Compound  Symmetry  Functional  Remark  Result
zirconium vanadium nitride (Zr2VN2)  C2/m, no. 12  r²SCAN  -  unit cell volume 258.4 Å³; number of atoms in the cell 20
HgAu2Se2  C2/c  HSE  -  unit cell volume (20 atoms) 757.0 Å³; volume per atom 37.85 Å³
α-AlAsO4  -  r²SCAN  -  unit cell volume 247.9 Å³; number of formula units Z 3
manganese telluride (MnTe)  R-3m, no. 166  GGA-PBEsol  -  unit cell volume (hexagonal axes) 136.1 Å³; number of formula units Z 3
half-Heusler SnPtHf  -  r²SCAN  -  unit cell volume 255.4 Å³; number of atoms in the cell 12
sodium indium selenide (NaInSe2)  R-3m, no. 166  rSCAN  -  unit cell volume (hexagonal axes, Z = 3) 288.2 Å³; volume per atom 24.02 Å³
iron boride (Fe3B)  I-42m, no. 121  HSE  doubtful  unit cell volume 330.9 Å³; number of formula units Z 8; volume per atom 10.34 Å³
Lu2CI2  P-3m1, no. 164  r2SCAN+rVV10  -  unit cell volume 126.1 Å³; number of atoms in the cell 5; volume per atom 25.21 Å³
rubidium hafnium fluoride (Rb2HfF6)  P-3m1, no. 164  vdW-DF-C09  -  unit cell volume 146.1 Å³; number of atoms in the cell 9
indium chloride (InCl)  R3, no. 146  r2SCAN+rVV10  -  unit cell volume (hexagonal axes, 24 atoms) 678.0 Å³; volume per atom 28.25 Å³
V3W2 intermetallic  Fmmm, no. 69  r²SCAN  -  unit cell volume 284.1 Å³; number of atoms in the cell 20
thallium gold sulfide (TlAuS2)  Cmcm, no. 63  PET-OMat-S (machine-learned potential)  -  unit cell volume (16 atoms) 501.5 Å³
nickel gallium nitride (Ni6Ga2N)  Fm-3m, no. 225  MACE-MPA-0 (machine-learned potential)  -  unit cell volume (36 atoms) 397.9 Å³
Ba2PN3  P-1  MACE-MPA-0+D3(BJ) (machine-learned potential)  -  unit cell volume (12 atoms) 204.0 Å³
palladium copper silicide (Pd5Cu2Si)  Pbam, no. 55  r²SCAN  -  unit cell volume 219.0 Å³; number of atoms in the cell 16; volume per atom 13.69 Å³
Hf2CrC3  P63/mmc  r²SCAN  -  unit cell volume (Z = 2) 133.3 Å³